Calculations on antiperovskite Ba3SnO (space group Pm-3m) with r²SCAN yield an arithmetic mean of the Voigt and Reuss shear moduli of 27.41 GPa, an aggregate Young's modulus Y (VRH) of 67.17 GPa, an elastic stiffness coefficient c11 of 75.30 GPa, an elastic stiffness coefficient c12 of 23.42 GPa, an elastic stiffness coefficient c44 of 28.44 GPa and a VRH Poisson's ratio of 0.225.

With MACE-MPA-0 (machine-learned potential), we obtain for Ni9SbSn2 (space group P4/mmm) an arithmetic mean of the Voigt and Reuss shear moduli of 78.54 GPa, an aggregate Young's modulus Y (VRH) of 204.0 GPa, an elastic stiffness coefficient c11 of 248.6 GPa, an elastic stiffness coefficient c12 of 130.0 GPa, an elastic stiffness coefficient c13 of 129.6 GPa and an elastic stiffness coefficient c33 of 246.7 GPa.

With LDA, we obtain for AgIn2AsS2 (space group I-4m2) an arithmetic mean of the Voigt and Reuss shear moduli of 19.64 GPa, an aggregate Young's modulus Y (VRH) of 53.65 GPa, an elastic stiffness coefficient c11 of 104.0 GPa, an elastic stiffness coefficient c12 of 40.43 GPa, an elastic stiffness coefficient c13 of 57.50 GPa and an elastic stiffness coefficient c33 of 80.24 GPa.

Calculations on Rb2PbBr4 (space group C2/m) with PET-OMat-S (machine-learned potential) (remark: doubtful: it relaxed to a cell whose proportions differ from the given one's by over 8%) yield an arithmetic mean of the Voigt and Reuss shear moduli of 4.67 GPa, an aggregate Young's modulus Y (VRH) of 11.93 GPa, a VRH Poisson's ratio of 0.278, an isotropic aggregate V_P of 1.923 km/s, a polycrystalline transverse sound velocity of 1.066 km/s and a Debye temperature from elastic constants of 103.1 K.

Calculations on CdMoIr2 (space group P4/mmm) with PET-MAD-S 1.6 (machine-learned potential) yield an arithmetic mean of the Voigt and Reuss shear moduli of 97.24 GPa, an aggregate Young's modulus Y (VRH) of 250.6 GPa, an elastic stiffness coefficient c11 of 318.9 GPa, an elastic stiffness coefficient c12 of 108.1 GPa, an elastic stiffness coefficient c13 of 154.9 GPa and an elastic stiffness coefficient c33 of 305.5 GPa.

With PET-OMat-S (machine-learned potential), we obtain for MgCd3S2Se2 (space group Fmm2) an arithmetic mean of the Voigt and Reuss shear moduli of 16.59 GPa, an aggregate Young's modulus Y (VRH) of 44.73 GPa, a VRH Poisson's ratio of 0.348, an isotropic aggregate V_P of 3.996 km/s, a polycrystalline transverse sound velocity of 1.929 km/s and a Debye temperature from elastic constants of 214.7 K.

With SevenNet-0 (machine-learned potential), we obtain for TaAuZn2 (space group Cmmm) an arithmetic mean of the Voigt and Reuss shear moduli of 17.42 GPa, an aggregate Young's modulus Y (VRH) of 50.56 GPa, a VRH Poisson's ratio of 0.451, an isotropic aggregate V_P of 3.860 km/s, a polycrystalline transverse sound velocity of 1.151 km/s and a Debye temperature from elastic constants of 154.8 K.

Calculations on CsRbK4O2Cl2 (space group P4/m) with PBEsol yield an arithmetic mean of the Voigt and Reuss shear moduli of 11.59 GPa, an aggregate Young's modulus Y (VRH) of 29.16 GPa, a highest zone-center phonon frequency of the computed cell of 282.8 cm^-1, a VRH Poisson's ratio of 0.258, an isotropic aggregate V_P of 3.565 km/s and a polycrystalline transverse sound velocity of 2.037 km/s.

With PET-OMat-S (machine-learned potential), we obtain for EuScZn4 (space group Pmmm) an arithmetic mean of the Voigt and Reuss shear moduli of 27.89 GPa, an aggregate Young's modulus Y (VRH) of 71.02 GPa, a VRH Poisson's ratio of 0.274, an isotropic aggregate V_P of 3.733 km/s, a polycrystalline transverse sound velocity of 2.084 km/s and a Debye temperature from elastic constants of 255.5 K.

With PBEsol, we obtain for CsRbN3I (space group P4212) an arithmetic mean of the Voigt and Reuss shear moduli of 8.32 GPa, an aggregate Young's modulus Y (VRH) of 21.15 GPa, a highest zone-center phonon frequency of the computed cell of 2092 cm^-1, an energy of mixing ΔE_mix (reference states: Rb2N3I and Cs2N3I, both in space group P4/mbm) of 4.922 meV per atom, a VRH Poisson's ratio of 0.272 and an isotropic aggregate V_P of 2.612 km/s.

Calculations on TiZrGe2Si2 (space group F222) with PET-MAD-S 1.6 (machine-learned potential) yield an arithmetic mean of the Voigt and Reuss shear moduli of 78.32 GPa, an aggregate Young's modulus Y (VRH) of 190.6 GPa, a VRH Poisson's ratio of 0.217, an isotropic aggregate V_P of 6.117 km/s, a polycrystalline transverse sound velocity of 3.677 km/s and a Debye temperature from elastic constants of 477.8 K.

With PET-OMat-S (machine-learned potential), we obtain for Li3ZnSc8Ni4 (space group I4/mmm) an arithmetic mean of the Voigt and Reuss shear moduli of 31.12 GPa, an aggregate Young's modulus Y (VRH) of 78.97 GPa, a highest zone-center phonon frequency of the computed cell of 355.3 cm^-1, an energy of mixing ΔE_mix (reference states: LiSc2Ni and ZnSc2Ni, both in space group P4/mmm) of 2.501 meV per atom, a VRH Poisson's ratio of 0.269 and an isotropic aggregate V_P of 5.034 km/s.

Calculations on MnFe5Pt6 (space group Cmmm) with SevenNet-0 (machine-learned potential) (remark: not the ground state) yield an arithmetic mean of the Voigt and Reuss shear moduli of 43.38 GPa, an aggregate Young's modulus Y (VRH) of 116.0 GPa, a VRH Poisson's ratio of 0.337, an isotropic aggregate V_P of 3.429 km/s, a polycrystalline transverse sound velocity of 1.700 km/s and a Debye temperature from elastic constants of 236.4 K.

With MACE-MPA-0 (machine-learned potential), we obtain for Ti2Fe7 (space group Fmmm) an arithmetic mean of the Voigt and Reuss shear moduli of 68.32 GPa, an aggregate Young's modulus Y (VRH) of 178.1 GPa, a VRH Poisson's ratio of 0.304, an isotropic aggregate V_P of 5.856 km/s, a polycrystalline transverse sound velocity of 3.110 km/s and a Debye temperature from elastic constants of 443.3 K.

Calculations on Ag4Ge (space group P4/nbm) with PET-OMAD-S (machine-learned potential) yield an arithmetic mean of the Voigt and Reuss shear moduli of 15.22 GPa, an aggregate Young's modulus Y (VRH) of 43.39 GPa, an elastic stiffness coefficient c11 of 107.3 GPa, an elastic stiffness coefficient c12 of 90.32 GPa, an elastic stiffness coefficient c13 of 92.82 GPa and an elastic stiffness coefficient c33 of 106.8 GPa.

With MACE-MPA-0 (machine-learned potential), we obtain for LaIr2Al2B (space group P4/mmm) an arithmetic mean of the Voigt and Reuss shear moduli of 64.58 GPa, an aggregate Young's modulus Y (VRH) of 166.5 GPa, an elastic stiffness coefficient c11 of 300.1 GPa, an elastic stiffness coefficient c12 of 84.68 GPa, an elastic stiffness coefficient c13 of 72.69 GPa and an elastic stiffness coefficient c33 of 170.2 GPa.